## rhombohedral RaSrBr₄ [R3̄m]
PBE0 results
calculated widest gap in the density of states around EF: 5.917 eV
calculated E_LUMO − E_HOMO: 5.917 eV

## PbHgSSe [P3m1]
evGW@r²SCAN results
calculated direct gap Eg,dir: 1.494 eV

## orthorhombic BaZnGa [Cmce]
r2SCAN results
Ba 5d projected DOS at the Fermi level (states/eV per Ba atom): 0.78
Zn 3d projected DOS at the Fermi level (states/eV per Zn atom): 0.014
Ga 4s projected DOS at the Fermi level (states/eV per Ga atom): 0.055
Ga 4p projected DOS at the Fermi level (states/eV per Ga atom): 0.95

## orthorhombic cesium tetrathiotungstate [Pnma]
r²SCAN+rVV10 and r²SCAN results
Froehlich coupling parameter of the electron polaron: 3.81
Eb (electron polaron): 63 meV
electron polaron mass: 3.3 m0
hole–LO-phonon Fröhlich coupling αh: 4.84
binding energy of the hole polaron: 81 meV
mean energy of the longitudinal polar phonons: 16 meV

## melt-quenched amorphous Ge–As–Te (24 at.% Ge, 20 at.% As and 56 at.% Te)
r²SCAN+rVV10 results
remark: a learned potential made the glass
isochoric specific heat capacity from harmonic phonons at 100 K: 0.184 J/(g K)
isochoric specific heat capacity from harmonic phonons at 150 K: 0.210 J/(g K)
isochoric specific heat capacity from harmonic phonons at 200 K: 0.222 J/(g K)
isochoric specific heat capacity from harmonic phonons at 250 K: 0.228 J/(g K)
isochoric specific heat capacity from harmonic phonons at 300 K: 0.232 J/(g K)
isochoric specific heat capacity from harmonic phonons at 400 K: 0.235 J/(g K)

## Sr₀.₅Pb₀.₅Zr₀.₅Ti₀.₅O₃/strontium hafnate interface, (001) orientation, at the in-plane lattice constant of PrScO₃
a dielectric-dependent hybrid with spin–orbit coupling results
remark: this method failed a lab check: barrier for electrons
ΔEc (SrHfO₃ relative to Sr₀.₅Pb₀.₅Zr₀.₅Ti₀.₅O₃): 1.725 eV

## AgCuIn2S4 [I-4], electrons
r²SCAN with spin–orbit coupling results
remark: The undoped crystal's own electrons and holes change the coefficient by 10 μV/K or more up to 10¹⁸ per cm³ at 600 K and up to 10¹⁹ at 900 K, and the second set's often at heavier doping and lower temperature too. Those values hang on the gap, and on giving electrons and holes the same relaxation time. r2SCAN usually makes a gap too narrow. HSE06 gives these bands a gap of 1.26 eV
maximum PF/τ at 300 K: 1.2 ×10¹⁰ W/(m K² s)
maximum PF/τ at 600 K: 3.3 ×10¹⁰ W/(m K² s)
maximum PF/τ at 900 K: 6.2 ×10¹⁰ W/(m K² s)

## trigonal AgIrTeO₆ [P3̄1c], calculated at 600 K
r2SCAN results
cubic force at classical thermal amplitudes (% of harmonic): 21
Γ_4ph as a percentage of Γ_total for heat-carrying phonons: 19
percent of lattice heat conduction due to interband phonon tunneling: 11